MoHfS3Te [P3m1] / r2SCAN+rVV10 / volume of the conventional unit cell (6 atoms) 130.3 Å³ / volume per atom 21.71 Å³
K4Sb3Br3 [Cm] / PET-OMAD-S (machine-learned potential) / volume of the conventional unit cell 715.3 Å³ / number of formula units Z 2
Zn3Hg2MgTe6 [P3m1] / r2SCANh / volume of the conventional unit cell 378.4 Å³ / number of atoms in the cell 12 / volume per atom 31.54 Å³
PtAl [I41/amd] / GGA-PBEsol / volume of the conventional unit cell 115.0 Å³ / number of formula units Z 4
BiCsO2 [C2/c] / AM05 / volume of the conventional unit cell (Z = 4) 394.8 Å³ / volume per atom 24.67 Å³
Ba8P4OH2 [I4/mmm] / GGA-PBEsol (remark: doubtful) / volume of the conventional unit cell 856.3 Å³ / number of atoms in the cell 30 / volume per atom 28.54 Å³
CrCo3As4 [Pm] / r2SCAN meta-GGA / volume of the conventional unit cell 113.1 Å³ / number of formula units Z 1 / volume per atom 14.14 Å³
Cu3Rh2La [P6/mmm] / r2SCAN meta-GGA / volume of the conventional unit cell 95.94 Å³ / number of atoms in the cell 6
PtCo8RhNi [Cm] / r2SCAN meta-GGA / volume of the conventional unit cell 255.4 Å³ / number of atoms in the cell 22 / volume per atom 11.61 Å³
Y4As2SbBi [P2/m] / PET-OMat-S (machine-learned potential) / volume of the conventional unit cell (8 atoms) 221.2 Å³
Bi7SbTe12 [R3m] / PBE+D3(BJ) / volume of the conventional unit cell (hexagonal axes) 2000 Å³ / number of atoms in the cell 60
HfCu2Na2S4 [C2/m] / r2SCAN+rVV10 / volume of the conventional unit cell (Z = 2) 324.5 Å³ / volume per atom 18.03 Å³